Computed values

HfZrO₄ (hafnium zirconium oxide) [I4₁md] by DFT-r2SCAN => strongest IR peak position 448 cm⁻¹, integrated intensity of the strongest infrared absorption band 2113 km/mol, summed IR intensity ΣI_IR 6939 km/mol, largest ω_LO among the polar modes 735 cm⁻¹
AlMoO₄ (aluminum molybdenum oxide) [Cmmm] by r2SCAN+U and HSE06 => strongest IR peak position 205 cm⁻¹, integrated intensity of the strongest infrared absorption band 2411 km/mol, summed IR intensity ΣI_IR 8641 km/mol, largest ω_LO among the polar modes 891 cm⁻¹
Cs3PtH5 [P4/mbm] by DFT-r2SCAN => strongest IR peak position 1647 cm⁻¹, integrated intensity of the strongest infrared absorption band 2899 km/mol, summed IR intensity ΣI_IR 9193 km/mol, largest ω_LO among the polar modes 1712 cm⁻¹
CsNdTe₂ (cesium neodymium telluride) [R3̄m] by r2SCAN+rVV10 and r2SCAN => strongest IR peak position 102 cm⁻¹, integrated intensity of the strongest infrared absorption band 548 km/mol, summed IR intensity ΣI_IR 663 km/mol, largest ω_LO among the polar modes 160 cm⁻¹
Nd₃WO₆(BO₃) [P6₃] by DFT-r2SCAN => strongest IR peak position 1314 cm⁻¹, integrated intensity of the strongest infrared absorption band 2404 km/mol, summed IR intensity ΣI_IR 13322 km/mol, largest ω_LO among the polar modes 1349 cm⁻¹
Rb₄MnBr₆ (rubidium manganese bromide) [R3̄c] by r2SCAN+U+rVV10 and HSE06 => strongest IR peak position 144 cm⁻¹, integrated intensity of the strongest infrared absorption band 184 km/mol, summed IR intensity ΣI_IR 790 km/mol, largest ω_LO among the polar modes 175 cm⁻¹
Bi₂O₂(SO₃) [P1] by DFT-r2SCAN => strongest IR peak position 862 cm⁻¹, integrated intensity of the strongest infrared absorption band 998 km/mol, summed IR intensity ΣI_IR 7837 km/mol, largest ω_LO among the polar modes 1063 cm⁻¹
anti-Ruddlesden-Popper Na₄OI₂ by DFT-r2SCAN => strongest IR peak position 331 cm⁻¹, integrated intensity of the strongest infrared absorption band 535 km/mol, summed IR intensity ΣI_IR 1411 km/mol, largest ω_LO among the polar modes 424 cm⁻¹
CdI2-type MgI2 [P-3m1] by r2SCAN+rVV10 and r2SCAN => strongest IR peak position 174 cm⁻¹, integrated intensity of the strongest infrared absorption band 540 km/mol, summed IR intensity ΣI_IR 654 km/mol, largest ω_LO among the polar modes 291 cm⁻¹
NaI3O8 [P-4] by DFT-r2SCAN => strongest IR peak position 484 cm⁻¹, integrated intensity of the strongest infrared absorption band 1907 km/mol, summed IR intensity ΣI_IR 8106 km/mol, largest ω_LO among the polar modes 833 cm⁻¹
NaPr(SeO4)2 [P-1] by DFT-r2SCAN => strongest IR peak position 855 cm⁻¹, integrated intensity of the strongest infrared absorption band 633 km/mol, summed IR intensity ΣI_IR 5579 km/mol, largest ω_LO among the polar modes 955 cm⁻¹
Fe(CO₃)(O₂) [P1] by r2SCAN+U+rVV10 and HSE06 => strongest IR peak position 1364 cm⁻¹, integrated intensity of the strongest infrared absorption band 1977 km/mol, summed IR intensity ΣI_IR 6368 km/mol, largest ω_LO among the polar modes 1578 cm⁻¹
K₂Se₂ (potassium selenide) [P6̄2m] by r2SCAN+rVV10 and r2SCAN => strongest IR peak position 143 cm⁻¹, integrated intensity of the strongest infrared absorption band 93.0 km/mol, summed IR intensity ΣI_IR 250 km/mol, largest ω_LO among the polar modes 177 cm⁻¹
rutile NiF₂ [P4₂/mnm] by PBEsol+U => strongest IR peak position 432 cm⁻¹, integrated intensity of the strongest infrared absorption band 320 km/mol, summed IR intensity ΣI_IR 640 km/mol, largest ω_LO among the polar modes 539 cm⁻¹
åkermanite-type Ba₂MnGe₂O₇ by r2SCAN+U and HSE06 => strongest IR peak position 306 cm⁻¹, integrated intensity of the strongest infrared absorption band 1499 km/mol, summed IR intensity ΣI_IR 6231 km/mol, largest ω_LO among the polar modes 853 cm⁻¹
cubic BAs [F4̄3m] by DFT-r2SCAN => strongest IR peak position 698 cm⁻¹, integrated intensity of the strongest infrared absorption band 42.6 km/mol, summed IR intensity ΣI_IR 42.6 km/mol, largest ω_LO among the polar modes 700 cm⁻¹; vs experimental value: zone-centre LO phonon 714 cm⁻¹ (zinc blende, Raman scattering)
HfSnSe₃ (hafnium tin selenide) [Pnma] by r2SCAN+rVV10 and r2SCAN => strongest IR peak position 113 cm⁻¹, integrated intensity of the strongest infrared absorption band 600 km/mol, summed IR intensity ΣI_IR 1360 km/mol, largest ω_LO among the polar modes 223 cm⁻¹
La₄Ti₃O₁₂ (lanthanum titanium oxide) [R3̄] by DFT-r2SCAN => strongest IR peak position 252 cm⁻¹, integrated intensity of the strongest infrared absorption band 4792 km/mol, summed IR intensity ΣI_IR 27993 km/mol, largest ω_LO among the polar modes 743 cm⁻¹
ZnAlON [Pmc2₁] by DFT-r2SCAN => strongest IR peak position 541 cm⁻¹, integrated intensity of the strongest infrared absorption band 848 km/mol, summed IR intensity ΣI_IR 2998 km/mol, largest ω_LO among the polar modes 880 cm⁻¹
BeBr2 [Ibam] by r2SCAN+rVV10 and r2SCAN => strongest IR peak position 427 cm⁻¹, integrated intensity of the strongest infrared absorption band 593 km/mol, summed IR intensity ΣI_IR 997 km/mol, largest ω_LO among the polar modes 561 cm⁻¹
Ag₂ScAlTe₄ (silver scandium aluminum telluride) [I4̄] by r2SCAN+rVV10 and r2SCAN => strongest IR peak position 298 cm⁻¹, integrated intensity of the strongest infrared absorption band 531 km/mol, summed IR intensity ΣI_IR 1669 km/mol, largest ω_LO among the polar modes 316 cm⁻¹